Simulation summary

r²SCAN+rVV10, harmonic gives In8As7P [F-43m] a r2SCAN+rVV10 maximum phonon frequency ω_max of 311 cm^-1, a S_vib(298 K, r2SCAN+vdW) of 602 J/(mol K), a r2SCAN+vdW most imaginary phonon frequency (negative, or 0 if there are no imaginary modes) of 0 cm^-1, an RMS displacement of In along one axis at 0 K (r2SCAN) of 0.0419 angstrom, an average force constant of the In atoms from the r2SCAN meta-GGA of 132 N/m and a one-dimensional root-mean-square displacement of indium at 298 K from dispersion-corrected r2SCAN of 0.1129 angstrom.
r²SCAN+rVV10, harmonic predicts that SnPtSr [No. 62] has a r2SCAN+rVV10 maximum phonon frequency ω_max of 175 cm^-1, a S_vib(298 K, r2SCAN+vdW) of 129.9 J/(mol K), a r2SCAN+vdW most imaginary phonon frequency (negative, or 0 if there are no imaginary modes) of 0 cm^-1, a one-dimensional root-mean-square displacement of platinum at 0 K from dispersion-corrected r2SCAN of 0.03475 angstrom, an average force constant of the Pt atoms from the r2SCAN meta-GGA of 85 N/m and an RMS displacement of Pt along one axis at 298 K (r2SCAN) of 0.093 angstrom.